Computed values

r²SCAN+rVV10 run on InTeCl (Pnnm, No. 58) finished: unit-cell volume = 382.1 Å³, number of atoms in the cell = 12